[r²SCAN] CaNiF₅ (Immm, no. 71): conventional cell volume = 193.2 Å³, number of formula units Z = 2
[GGA-PBE] Be3PAs (Pmm2): cell volume V = 69.68 Å³, number of atoms in the cell = 5
[CHGNet 0.3.0+D3(BJ) (machine-learned potential)] In₆As₅N (P31m, no. 157): volume of the conventional unit cell (12 atoms) = 307.8 Å³
[r²SCAN] Sc₃Sn (P6₃/mmc, no. 194): volume of the unit cell = 182.3 Å³, number of atoms in the cell = 8
[r²SCAN] ZnGaAsS (R3m, no. 160): unit cell volume (hexagonal axes) = 255.2 Å³, number of atoms in the cell = 12, volume per atom = 21.27 Å³
[GGA-PBEsol] L12 TaRh₃: conventional cell volume (4 atoms) = 56.90 Å³
[GGA-PBEsol] In₂GaAl₃N₆ (Cm, no. 8): conventional cell volume (24 atoms) = 291.5 Å³
[r²SCAN] Ru2Sn13 (P-1): volume of the unit cell (Z = 1) = 383.6 Å³
[GGA-PBEsol] CrFe₂Co (I4/mmm, no. 139) (remark: doubtful): volume of the conventional unit cell (Z = 2) = 83.02 Å³
[CHGNet 0.3.0 (machine-learned potential)] K₃Cl₂Br (P-3m1, no. 164): volume of the unit cell = 176.5 Å³, number of formula units Z = 1
[GGA-PBEsol] BaScB₂O₆ (R-3, no. 148): cell volume V (hexagonal axes) = 387.1 Å³, number of formula units Z = 3, volume per atom = 12.90 Å³
[PET-OMat-S (machine-learned potential)] In₃AlGa₂N₆ (C2/m, no. 12): conventional cell volume = 268.4 Å³, number of formula units Z = 2
[r²SCAN] NiGe₂O₆ (P4₂/mnm, no. 136): conventional cell volume (18 atoms) = 163.8 Å³
[MACE-MPA-0 (machine-learned potential)] Ta₂WMoC₄ (P3m1, no. 156): conventional cell volume = 87.26 Å³, number of atoms in the cell = 8
[r²SCAN+U] Rb2TiVCl6 (P-3m1): unit cell volume (Z = 1) = 270.8 Å³
[r²SCAN] Ba₂V₂O₅ (P4/mmm, no. 123): cell volume V (Z = 1) = 122.7 Å³
[MACE-MPA-0 (machine-learned potential)] HfTaSi₄ (C2/m, no. 12): conventional cell volume = 368.5 Å³, number of formula units Z = 4
[r²SCAN] MgPd₃Sn₂ (C2/m, no. 12): volume of the conventional unit cell = 677.5 Å³, number of formula units Z = 6
[GGA-PBE] Sn2ZrTiO6 (Pmm2): cell volume V (10 atoms) = 144.6 Å³, volume per atom = 14.46 Å³
[PET-OMAD-S (machine-learned potential)] VTiWSi₆ (P2, no. 3): unit cell volume (Z = 1) = 118.4 Å³
[r²SCAN] Y₂Lu₂S₃O₃ (C2, no. 5): unit cell volume (Z = 2) = 398.9 Å³
[PET-OMAD-S+D3(BJ) (machine-learned potential)] 1T-HfS2 (P-3m1): unit-cell volume (Z = 1) = 60.77 Å³
[GGA-PBE] Cu3AsS4 (Pmn21): unit-cell volume = 299.4 Å³, number of formula units Z = 2
[r²SCAN+U] AlIrV₂O₈ (Cmm2, no. 35): volume of the unit cell (Z = 2) = 232.3 Å³
[r²SCAN+rVV10] LaPbAlNbO₆ (P4/nmm, no. 129): volume of the unit cell = 242.4 Å³, number of atoms in the cell = 20
[r²SCAN+rVV10] NaBP₂O₇ (Cmce, no. 64): cell volume = 1239 Å³, number of formula units Z = 8, volume per atom = 14.08 Å³
[r²SCAN] Au5Sb (P-62m): volume of the conventional unit cell (Z = 1) = 112.6 Å³
[EAM (force field)] TaCu₃Al (Cmcm, no. 63) (remark: doubtful: it relaxed to a cell whose proportions differ from the given one's by over 8%): cell volume V (20 atoms) = 278.3 Å³
[r²SCAN+rVV10] Ba₂PtH₄ (Pnma, no. 62): volume of the conventional unit cell (Z = 4) = 497.8 Å³
[GGA-PBE] Ga₅Sb₄As (R3m, no. 160): cell volume V (hexagonal axes) = 878.2 Å³, number of atoms in the cell = 30
[MACE-MPA-0 (machine-learned potential)] Cu₂Cl₃ (R-3c, no. 167): unit-cell volume (hexagonal axes) = 563.0 Å³, number of atoms in the cell = 30
[GGA-PBE] BiPO₅ (Cc, no. 9): conventional cell volume = 413.3 Å³, number of atoms in the cell = 28, volume per atom = 14.76 Å³